Computed values

According to optB86b-vdW, BiSnBr (No. 156) has a density of 5.82 g/cm³. At the r2SCAN meta-GGA level, KTl(SeH)2 (No. 87) shows a density of 4.79 g/cm³, a ΔE vs. competing phases of 12 meV/atom and a cohesive energy E_c of 2.64 eV/atom. At the r2SCAN meta-GGA level, ScCo2Al (No. 225) shows a density of 6.00 g/cm³, a ΔE vs. competing phases of 3 meV/atom, a cohesive energy E_c of 4.69 eV/atom and an electronic DOS g(E_F) of 0.30 per eV per atom. According to r2SCAN+U, Fe3TiO6 (No. 2) has a density of 4.75 g/cm³ and a ΔE vs. competing phases of 75 meV/atom.